Simulation summary

[HSE06] GaBeNS (space group No. 160), carriers: holes: hole mass in HSE06, in the lightest direction = 0.72 mₑ, assured density-of-states mass of the holes in HSE06 = 1.15 mₑ, complexity factor of the holes in HSE06 = 1.1, assured complexity factor of the holes in HSE06 = 1.1, least vertical distance from the holes' band to the next, near its edge, in HSE06 = 0.07 eV